crystal; space group; system; theory; frequency at which the normalised accumulated lattice thermal conductivity for 100 nm crystallites reaches 50% [cm-1]; frequency at which the normalised accumulated lattice thermal conductivity for 100 nm crystallites reaches 90% [cm-1]
AlMg₂AgS₄; No. 121; at T = 600 K; r2SCAN; 90; 229
La₂OC₂N₄; No. 15; at T = 600 K; r2SCAN; 58; 159